Li$_3$Cd$_2$IrO$_6$ [No. 12] by DFT-r2SCAN => nearest neighbours (Ir–O) 1.98 Å, nearest neighbours (Li–O) 2.00 Å, nearest neighbours (Cd–O) 2.31 Å